Computed values

Q: What does r²SCAN give for Ta3Ga7 [C2/m]?
A: The worst-axis ρ$_{0λ}$ is 27.8 ×10⁻¹⁶ Ω m².

Q: What does r²SCAN give for TiP-type HfAs?
A: The rigidity modulus is 72.4 GPa, the E is 184 GPa, the Poisson's coefficient ν is 0.27, the ρ is 10.6 g/cm^3, the K is 135 GPa and the universal elastic anisotropy index is 1.1.

Task: estimate the r²SCAN result for NaInMo$_{2}$O$_{8}$ [P$\bar{1}$, No. 2].
Answer: bulk modulus K 36 GPa

Q: What does r²SCAN give for Sc3RhInGa2Ge2 [Amm2]?
A: The position of the reflectivity dip is 560 nm and the reflectivity at the dip wavelength is 48 %.

Q: What does r²SCAN give for ordered TiIn$_{0.8}$Ga$_{0.2}$ [P4/mmm, No. 123] (+3% uniaxial strain along [110])?
A: The a is 2.977 angstrom, the lattice parameter c is 20.86 angstrom, the ρ is 6.907 g/cm^3, the average nearest-neighbor distance ⟨d$_{NN}$⟩ is 2.903 angstrom, the shortest center-to-vertex distance in the Ti coordination polyhedron is 2.745 angstrom and the longest Ti bond length in the first coordination shell is 3.068 angstrom.

Q: What does r²SCAN give for NbVMo$_{2}$ [Fm$\bar{3}$m, No. 225]?
A: The imaginary part of the dielectric constant due to interband transitions at 0.5 eV is 79, the imaginary part of the dielectric constant due to interband transitions at 0.75 eV is 44, the imaginary part of the dielectric constant due to interband transitions at 1 eV is 31, the imaginary part of the dielectric constant due to interband transitions at 1.25 eV is 27, the imaginary part of the dielectric constant due to interband transitions at 1.5 eV is 30 and the imaginary part of the dielectric constant due to interband transitions at 2 eV is 28.

Task: estimate the r²SCAN+U result for double perovskite Sr$_{2}$CoNbO$_{6}$ [Fm$\bar{3}$m, No. 225] (at 300 K).
Answer: median phonon MFP for thermal transport 7.9 nm, v$_{median}$ of heat-carrying phonons 3.8 km/s and median τ$_{ph}$ (heat carriers) 2.3 ps

Task: estimate the r²SCAN+rVV10 result for YSbTe [Pnma].
Answer: rigidity modulus 41.2 GPa, E 102 GPa, Poisson's coefficient ν 0.24, ρ 6.66 g/cm^3, K 64.7 GPa and universal elastic anisotropy index 0.32

Task: estimate the r²SCAN shifted to the HSE06 gap result for Y$_{4}$Al$_{4}$O$_{11}$ [Pm, No. 6].
Answer: zero-frequency electronic refractive index 2.10, optical dielectric constant 4.42, optical constant n at 589 nm 2.21, double refraction at long wavelengths 0.106, birefringence value (Δn) at λ = 589 nm 0.195 and Abbe value 9.9

Q: What does r²SCAN give for the (100) KNaBi$_{2}$Ti$_{4}$O$_{12}$ surface [Amm2, No. 38]?
A: The surface energy per unit area is 0.8 J/m^2.

Task: estimate the r²SCAN+rVV10 result for C2H4N8O2Rb2 [P21/c].
Answer: dE_g/dP -86.7 meV/GPa, calculated hydrostatic deformation potential of the gap (dE_g/dlnV) 2.08 eV, calculated slope of the minimum direct gap vs. ln(V/V$_{0}$) -0.44 eV and K 24.0 GPa

Task: estimate the r²SCAN+rVV10 result for cubic SiGe(110)/orthorhombic ThS$_{2}$(100).
Answer: work of separation 1.02 J/m^2 and shortest nearest-neighbour distance across the interface 2.12 angstrom